At the r²SCAN+U level, Ba16SrCu8Te7O48 (P4/mmm, tetragonal) shows a conventional cell volume (80 atoms) of 1110 Å³. At the PBE0 level, NaAcSe2 (R-3m, rhombohedral) shows a volume of the unit cell (hexagonal axes, 12 atoms) of 367.1 Å³. At the r²SCAN level, AgCuZnSnTe4 (I-4, tetragonal) shows a cell volume V of 485.8 Å³, a number of formula units Z of 2 and a volume per atom of 30.36 Å³. At the r²SCAN level, W2Si3O12 (Pbcn, orthorhombic) shows a cell volume of 939.8 Å³, a number of atoms in the cell of 68 and a volume per atom of 13.82 Å³. At the HSEsol level, Mn2BiS (C2/m, monoclinic) shows a cell volume of 166.1 Å³ and a number of formula units Z of 2. According to r²SCAN, orthorhombic Ca2Si (Pnma, orthorhombic) has a cell volume of 330.4 Å³ and a number of formula units Z of 4. At the HSE level, ScRhCd4 (F-43m) shows a unit-cell volume of 467.1 Å³ and a number of atoms in the cell of 24. According to PET-OMAD-S (machine-learned potential), TaMoN (Cm, monoclinic) has a unit cell volume of 74.32 Å³ and a number of formula units Z of 2. According to GGA-PBE, Sr2HfTiO6 (Pmm2, orthorhombic) has a unit cell volume (10 atoms) of 133.8 Å³. According to GGA-PBEsol, Sn3Ge3SeS3Te2 (P1, triclinic) has a cell volume V of 291.3 Å³, a number of atoms in the cell of 12 and a volume per atom of 24.27 Å³. According to GGA-PBEsol, InHgO (P4/mmm, tetragonal) has a cell volume V (3 atoms) of 56.66 Å³ and a volume per atom of 18.89 Å³. According to PBE+U, TmGdMo12P7 (P-6, hexagonal) has a unit-cell volume of 323.6 Å³ and a number of atoms in the cell of 21. At the HISS level, HfPtNiGa (P-6m2, hexagonal) shows a volume of the unit cell of 124.5 Å³, a number of formula units Z of 2 and a volume per atom of 15.57 Å³. According to PET-OMat-S (machine-learned potential), Hf3Zr3SiC2N3 (Cm, monoclinic) has a volume of the unit cell (24 atoms) of 322.7 Å³. At the r²SCAN level, La2CuScS5 (Pnma, orthorhombic) shows a volume of the conventional unit cell of 766.4 Å³ and a number of formula units Z of 4. According to GGA-PBEsol, Pt4In3Ga (Fmmm, orthorhombic) has a conventional cell volume of 537.8 Å³ and a number of formula units Z of 4. According to rVV10, Al6GaSb3As4 (R3m, rhombohedral) has a unit cell volume (hexagonal axes) of 1120 Å³, a number of atoms in the cell of 42 and a volume per atom of 26.68 Å³. At the GGA-PBE level, Sn2STe (Pm, monoclinic) shows a cell volume of 126.9 Å³, a number of formula units Z of 1 and a volume per atom of 31.72 Å³. At the TPSS level, Ti2InGe (P4/mmm, tetragonal) shows a conventional cell volume (4 atoms) of 67.73 Å³ and a volume per atom of 16.93 Å³. According to RPBE, LuGaAlN3 (Imm2, orthorhombic) has a unit-cell volume of 132.5 Å³, a number of formula units Z of 2 and a volume per atom of 11.04 Å³. At the GGA-PBEsol level, Sr6AsP2At3 (C2/m, monoclinic) shows a unit cell volume of 1682 Å³ and a number of formula units Z of 4. At the r²SCAN level, Ba3Sr2Ca4Mg3Si6O24 (P3, trigonal) shows a volume of the unit cell of 530.9 Å³ and a number of formula units Z of 1. At the r²SCAN level, Mn3PdC (Pm-3m) (remark: not the ground state) shows a volume of the conventional unit cell (5 atoms) of 65.48 Å³. At the GGA-PBEsol level, Cu5Sn (R32, rhombohedral) shows a volume of the unit cell (hexagonal axes, Z = 3) of 233.9 Å³.